{"formula": "hexagonal ScCo₂Sn", "sg": "P6₃/mmc, #194", "experimental value": "ScCo2Sn (Fm-3m): saturation moment per atom 0.255 μB (at 4.2 or 5 K)", "xc": "r²SCAN", "total magnetic moment per atom [μB/atom]": 0.00}
{"formula": "HgCd3As2Br2", "sg": "Pmma", "xc": "r2SCAN+rVV10", "atomic volume [Å^3/atom]": 29.7}
{"formula": "cubic K₃SbTe₃", "sg": "P2₁3, #198", "case": "temperature: 600, bands: hse06, doping: 21", "xc": "Boltzmann transport at a constant relaxation time (r2SCAN's bands fitted to HSE06's, without spin-orbit coupling)", "CRTA Seebeck coefficient α at an n-type doping level of 10²¹ cm⁻³ and 600 K [μV K⁻¹]": -123, "electron conductivity effective mass at n = 10²¹ cm⁻³ and 600 K [m_e]": 9.13, "complexity factor Nv*K* for n-type doping of 10²¹ carriers/cm³ at 600 K": 0.1, "power factor S²σ at optimal electron doping at 600 K for a relaxation time of 10 fs [μW/(cm K²)]": 6.2, "n-type PF_max (best axis, 600 K, τ = 10 fs) [μW/(cm K²)]": 6.2, "n-type power factor anisotropy at 600 K (best-axis peak over worst-axis value at the same doping)": 1.0}
{"formula": "orthorhombic Mg₂ZnAl", "sg": "Amm2, #38", "xc": "r²SCAN", "remark": "metallic, and in good metals electrons carry most of the heat", "B/G ratio": 2.00, "longitudinal wave velocity [km s⁻¹]": 5.46, "transverse acoustic velocity [km s⁻¹]": 2.99, "mean acoustic wave velocity [km s⁻¹]": 3.34, "TD [K]": 375, "minimum lattice thermal conductivity [W/mK]": 0.91}